PBE0 predicts that F on O's site next to Sr on Zr's site in monoclinic ZrO2 (P21/c) (remark: the host may rearrange around F_O–Sr_Zr(+1); the host may rearrange around Sr_Zr(0)) has a binding energy of the complex (F$_{O}^{+}$ + Sr$_{Zr}^{0}$ → (F$_{O}$–Sr$_{Zr}$)$^{+}$, positive = bound) of 0.50 eV.
DFT-HSE06 predicts that Ti on Hf's site next to Y on Hf's site in HfO2 (Pca21) (remark: the host may rearrange around Ti_Hf–Y_Hf(+1)) has a binding energy of the complex (Ti$_{Hf}^{+}$ + Y$_{Hf}^{0}$ → (Ti$_{Hf}$–Y$_{Hf}$)$^{+}$, positive = bound) of 0.38 eV.